Calculated properties

At the r²SCAN level, Hf$_{4}$AlC$_{2}$ (#63) shows a states at the Fermi level per eV per atom of its element (Hf 5d) of 0.55, a states at the Fermi level per eV per atom of its element (Al 3p) of 0.17 and a states at the Fermi level per eV per atom of its element (C 2p) of 0.10.

At the r²SCAN+rVV10 level, Cs$_{2}$TlCl$_{5}$ (#62) shows a hole mass (along b) of 2.5 m_e, a hole mass (along a) of 7.7 m_e and a hole mass (along c) of 18 m_e.

According to r²SCAN+U, Bi$_{2}$MnPdO$_{6}$ (#146) has a mean Bader basin volume (Bi) of 18.1 Å³, a mean Bader basin volume (Mn) of 8.6 Å³, a mean Bader basin volume (Pd) of 11.4 Å³ and a mean Bader basin volume (O) of 12.2 Å³.

At the r²SCAN with HSE06 band edges level, a H interstitial defect in anatase titania (under the most favorable growth conditions for the defect) shows a formation energy with Fermi level at valence band top (charge +1) of -2.29 eV and a formation energy with Fermi level at valence band top (charge 0) of 1.34 eV.

According to r²SCAN+U, CaV(PO4)2 (C2/m) has a shear modulus of 58.2 GPa, a Young's modulus of 141 GPa, a Poisson ratio of 0.21, a density of 3.26 g/cm³, a hydrostatic bulk modulus of 73.4 GPa and a universal anisotropy index of 0.82.

According to r²SCAN+rVV10, CsHIF (#8) has an energy above hull of 5 meV/atom, a cohesive energy of 3.10 eV/atom, a density of 3.87 g/cm³ and a formation energy with spin-orbit coupling of -1.728 eV/atom.

At the r²SCAN level, YFeBC (#129) shows a field gradient Vzz (Y) of 2.46 ×10²¹ V/m², a field gradient's asymmetry (Y) of 0.00, a field gradient Vzz (Fe) of 2.87 ×10²¹ V/m², a field gradient's asymmetry (Fe) of 0.00, a field gradient Vzz (B) of -2.13 ×10²¹ V/m² and a field gradient's asymmetry (B) of 0.00.

According to r²SCAN, Ti$_{2}$NbMoSi$_{4}$ (#25) has a volume of 15.1 Å³/atom.